DFT results

Crystal, Symmetry, Method, Magnetization [T]
Cl6 Cs1 Li1 Np1, "P-31c, trigonal", r2SCAN+rVV10, 0.12